1. Sr2RuNbO6 in P4/mmm: MACE-MPA-0 (machine-learned potential) unit-cell volume (10 atoms) 133.3 Å³
2. zincblende GaAs in F-43m, cubic: PBEsol volume of the unit cell (8 atoms) 185.9 Å³
3. Mg2Cd3Se5 in I-4m2, tetragonal: r²SCAN volume of the unit cell (20 atoms) 555.5 Å³, volume per atom 27.77 Å³
4. fcc Ni: PBE cell volume V (4 atoms) 43.56 Å³
5. HfTa3Cr8 in P-4m2, tetragonal: r2SCAN-L volume of the conventional unit cell 166.2 Å³, number of atoms in the cell 12
6. PbGe2SeTe2 in Immm, orthorhombic: r²SCAN unit cell volume 331.7 Å³, number of atoms in the cell 12
7. GaRh12Sb11Se12 in P3: r2SCAN+rVV10 unit cell volume (Z = 1) 709.9 Å³
8. LaSb5O12 in R-3m, rhombohedral: r²SCAN unit cell volume (hexagonal axes) 765.2 Å³, number of formula units Z 3
9. Au6Zn8Ga in R-3: PET-OMAD-S (machine-learned potential) unit-cell volume (hexagonal axes) 763.1 Å³, number of formula units Z 3
10. Cu3AsSe4 in P-43m, cubic: HSE12 unit-cell volume 172.5 Å³, number of atoms in the cell 8
11. C8H12S4 in P-1, triclinic: PBEsol+D3(BJ) volume of the unit cell (Z = 1) 238.7 Å³
12. Ba2LaRuS3O3 in Fmm2: r²SCAN unit cell volume 837.0 Å³, number of atoms in the cell 40
13. tetragonal CaTiO3: PBE cell volume V 228.8 Å³, number of formula units Z 4, volume per atom 11.44 Å³
14. CsIO3 in Pmn21, orthorhombic: PBEsol+D3(BJ) volume of the conventional unit cell 184.0 Å³, number of formula units Z 2
15. 2H-WSe2 in P63/mmc: LDA cell volume V 117.0 Å³, number of atoms in the cell 6, volume per atom 19.49 Å³
16. PrCo2B2 in I4/mmm, tetragonal: r²SCAN unit-cell volume (10 atoms) 128.8 Å³
17. monoclinic WO3 in P21/c, monoclinic: rVV10 (remark: it relaxed far from the starting structure) cell volume V (32 atoms) 432.3 Å³, volume per atom 13.51 Å³
18. Cs3ScNb2O8 in P-3m1, trigonal: r²SCAN conventional cell volume 272.3 Å³, number of formula units Z 1, volume per atom 19.45 Å³
19. La2MoN4 in P21/c, monoclinic: r²SCAN conventional cell volume 450.5 Å³, number of formula units Z 4
20. Sr(SH)2·2H2O in C2/m, monoclinic: r2SCAN+rVV10 conventional cell volume (Z = 2) 281.6 Å³
21. PtInSn in F-43m: PBEsol unit cell volume 262.6 Å³, number of atoms in the cell 12
22. CuMnOSe in P-3m1, trigonal: r2SCAN+rVV10 cell volume V 123.8 Å³, number of formula units Z 2, volume per atom 15.47 Å³
23. TlNiCoS2 in I-4m2, tetragonal: r²SCAN unit cell volume 184.8 Å³, number of formula units Z 2
24. KBeF3 in Pm-3m, cubic: r²SCAN volume of the unit cell 49.90 Å³, number of atoms in the cell 5, volume per atom 9.980 Å³
25. NbCu2 in P6/mmm, hexagonal: r2SCAN+D3(BJ)-ATM volume of the unit cell (Z = 1) 40.28 Å³
26. GaBSbAs in Pmm2: TPSS unit-cell volume (Z = 1) 83.33 Å³, volume per atom 20.83 Å³
27. Ba23YBiTh7S56 in Amm2, orthorhombic: r2SCAN+rVV10 unit cell volume 4924 Å³, number of atoms in the cell 176, volume per atom 27.98 Å³
28. Au2As in Fm-3m: r²SCAN cell volume (12 atoms) 242.6 Å³
29. Sr2CuAgAl4Si2 in C2: PBEsol (remark: doubtful: it relaxed to a cell whose proportions differ from the given one's by over 8%) cell volume V (20 atoms) 390.9 Å³
30. La4Co3NiO10 in P-1, triclinic: PBEsol conventional cell volume 217.7 Å³, number of atoms in the cell 18, volume per atom 12.09 Å³
31. La3AlC in Pm-3m, cubic: PBEsol cell volume V (Z = 1) 135.2 Å³, volume per atom 27.03 Å³
32. ThRh2B2C in I4/mmm, tetragonal: r²SCAN unit-cell volume 152.6 Å³, number of formula units Z 2